Simulation summary

The (001) surface of HfSiAs (space group P4/nmm) was studied in the study of adsorption in HSE06+D4 (starting from r²SCAN's structures), where its E_ads(H) from HSE06+D4 equals -0.47 eV, its E_ads of OH (HSE06+D4) equals 0.12 eV and its ΔΔE_ads(H − OH) with the D4-corrected HSE06 hybrid functional equals -0.60 eV.